{"compound": "MgHgTe2", "space_group": "I-42d", "system": "temperature: 300", "method": "Boltzmann equation in r2SCAN+rVV10", "average lattice thermal conductivity at 300 K (r2SCAN+rVV10) [W/m·K]": 0.699, "smallest principal value of the lattice thermal conductivity tensor at 300 K from the Boltzmann transport equation with r²SCAN [W/m·K]": 0.70, "highest-to-lowest directional ratio of lattice thermal conductivity κ_l at 300 K obtained by solving the BTE with r2SCAN force constants": 1.02, "average relative linewidth ⟨Γ/ω⟩ at 300 K from the r2SCAN phonon Boltzmann equation [%]": 4.98, "off-diagonal fraction κ_OD/κ_L at 300 K (BTE, r2SCAN) [%]": 12.36}
{"compound": "TiOSe", "space_group": "I4/m", "system": "temperature: 300", "method": "Boltzmann equation in r2SCAN+rVV10", "remark": "without scattering by electrons; metallic, and in good metals electrons carry most of the heat; the lattice part leaves out scattering by electrons, so may be too high", "average lattice thermal conductivity at 300 K (r2SCAN+rVV10) [W/m·K]": 3.05, "smallest principal value of the lattice thermal conductivity tensor at 300 K from the Boltzmann transport equation with r²SCAN [W/m·K]": 2.04, "highest-to-lowest directional ratio of lattice thermal conductivity κ_l at 300 K obtained by solving the BTE with r2SCAN force constants": 2.49}